Computed values

strontium zinc oxysulfide (Pbca) by r2SCAN -> average electron effective mass 0.30 m_e
SiO2 (P6322), -2.4% uniaxial strain along [11-20], other dimensions held by LDA -> average electron effective mass 0.57 m_e [expt.: SiO2 (amorphous): electron mass = 0.5 m_e (film, tunnelling effective mass, thermally grown thin oxide, Fowler-Nordheim tunnelling)]
ordered Mg0.2Zn0.8S (I-4) by PBEsol -> average electron effective mass 0.19 m_e
RhBi2AgO6 (R3) by r2SCAN -> average electron effective mass 0.81 m_e